DFT-r2SCAN gives PdS (space group P63/mmc) a volume of the conventional unit cell (4 atoms) of 64.90 Å³.
DFT-PBEsol gives tetragonal Ru$_{2}$Rh$_{3}$Al$_{5}$ (space group P4/mmm) a unit cell volume (10 atoms) of 131.3 Å³.
r2SCAN+rVV10 predicts that K2OsCOBr5 (space group Pnma) has a cell volume V of 1073 Å³ and a number of atoms in the cell of 40.
DFT-r2SCAN gives orthorhombic Nb$_{3}$V (space group Cmcm) a conventional cell volume of 274.6 Å³ and a number of atoms in the cell of 16.
r2SCAN+U predicts that monoclinic BaFeF$_{5}$ (space group C2/c) has a cell volume V (Z = 4) of 423.1 Å³.
DFT-PBEsol gives Mn4Fe2Pd2CoNi3 (space group I4mm) a unit cell volume of 295.0 Å³ and a number of formula units Z of 2.
DFT-r2SCAN gives Ca3AgAu2 (space group Cmmm) a cell volume V of 287.4 Å³ and a number of formula units Z of 2.
DFT-r2SCAN predicts that tetragonal UIr$_{2}$Si$_{2}$ (space group P4/nmm) (remark: not the ground state; doubtful) has a unit cell volume (10 atoms) of 167.7 Å³.
PET-OMat-S+D3(BJ) (machine-learned potential) gives tetragonal SiSe$_{2}$ (space group I$\bar{4}$2d) a unit cell volume (Z = 4) of 302.8 Å³.
MACE-MPA-0 (machine-learned potential) predicts that hexagonal Sc$_{3}$Mn$_{3}$Sn$_{2}$ (space group P$\bar{6}$m2) has a conventional cell volume of 155.0 Å³ and a number of formula units Z of 1.
PBE+D3(BJ) gives monoclinic Se (space group C2) a cell volume of 146.6 Å³, a number of atoms in the cell of 6 and a volume per atom of 24.44 Å³.
r2SCAN+U gives wurtzite-derived beta-CuGaO$_{2}$ a unit cell volume (Z = 4) of 189.4 Å³.